{"formula": "NbAl2Ir", "sg": "P4/mmm", "xc": "PET-MAD-S 1.6 (machine-learned potential)", "lowest optical phonon at the zone centre (negative if imaginary) [cm⁻¹]": 84.53}
{"formula": "fcc Ir", "measured": "Debye temperature = 425 K (A1)", "xc": "r2SCAN", "elastic Debye temperature [K]": 448.0}
{"formula": "Na2ZnCl4", "sg": "I-4", "xc": "r²SCAN+rVV10", "density [g/cm³]": 2.19, "energy above competing phases [meV/atom]": 91, "cohesive energy [eV/atom]": 3.07}
{"formula": "ordered AlP0.5As0.5", "sg": "R3m", "xc": "PBEsol", "static dielectric constant": 11.0}